Crystal & Symmetry & Functional & States at the Fermi level [per eV per atom] \\
\hline
La₂ZnScSe₅ & Cmc2₁, orthorhombic & r2SCAN & 0.24 \\
Sr₅Mg₂₄ & I4̄3m, cubic & r2SCAN & 0.67 \\
Co4Ni5 & I4/mmm & r2SCAN & 0.93 \\
Hf5TiRu4 & P4/mmm & r2SCAN & 0.48 \\
Ag₆CdTe₄ & I4̄2m, tetragonal & r²SCAN+rVV10 & 0.007 \\
Na₂CoMn₂S₆ & C2/m, monoclinic & r2SCAN & 0.30 \\
Zn₂Ga₂Al₃ & C2/m, monoclinic & r2SCAN & 0.34 \\
Ca5Ag2Sb & I4/mcm & r2SCAN & 0.49 \\
Pd5AgAu12 & C2/m & r2SCAN & 0.30 \\
Ag₅Ga₃ & Pmm2, orthorhombic & r2SCAN & 0.26 \\
LaY₂P₃ & Immm, orthorhombic & r2SCAN & 0.057 \\
Ca2Ir4Ge3Sb & P-4m2 & r2SCAN & 0.47 \\